DFT results

At the r²SCAN+U level, BaCo2(PO4)2 (R-3) (remark: the magnetic order is undecided) shows a largest atomic moment of 2.63 μB, a magnetisation of 0.44 T and a lead of parallel spins over the best other order of 0.0 meV per magnetic atom.

According to PBE, BaPbVI6 (R3) has a largest atomic moment of 2.62 μB, a magnetisation of 0.08 T and a lead of parallel spins over the best other order of 0.0 meV per magnetic atom.

According to HSE06, Ba2ThMn2As4 (C2/m) has a largest atomic moment of 4.27 μB, a magnetisation of 0.00 T and a lead of parallel spins over the best other order of -151 meV per magnetic atom.

According to r2SCAN, LuCmO3 (Cmcm) has a largest atomic moment of 6.35 μB, a magnetisation of 0.00 T and a lead of parallel spins over the best other order of -11 meV per magnetic atom.

According to r2SCAN, MnAu2Zn (Fm-3m) has a largest atomic moment of 4.17 μB, a magnetisation of 0.78 T, a size of the spin polarisation at Fermi level of 23 % and a lead of parallel spins over the best other order of 29 meV per magnetic atom. Measurements on MnAu2Zn (B2, Pm-3m) find a saturation moment per atom of 1.15 μB.

At the r2SCAN level, Cs2Cr3NpO12 (R3) (remark: the magnetic order is undecided) shows a largest atomic moment of 2.63 μB, a magnetisation of 0.12 T and a lead of parallel spins over the best other order of 0.0 meV per magnetic atom.

According to r2SCAN, SrCuSi2O6 (P-1) has a largest atomic moment of 0.68 μB, a magnetisation of 0.00 T and a lead of parallel spins over the best other order of -5 meV per magnetic atom.

At the r2SCAN level, CaCr2Al20 (Fd-3m) (remark: the magnetic order is undecided) shows a largest atomic moment of 1.71 μB, a magnetisation of 0.10 T and a size of the spin polarisation at Fermi level of 10 %.